Simulation summary

| Crystal | Space group | Case | Functional | Result |
|---|---|---|---|---|
| Rb2NiMnBr6 (rubidium nickel manganese bromide) | Fm-3m | compare: mixture | LDA | LDA equilibrium volume 25.25 Å3/atom; E_form calculated within the LDA -0.981 eV atom⁻¹; largest atomic magnetic moment in the local density approximation 3.82 μ_B |
| ordered W0.5Mo0.5Te2 | Pmma | compare: mixture | LDA | LDA equilibrium volume 24.05 Å3/atom; E_form calculated within the LDA -0.194 eV atom⁻¹ |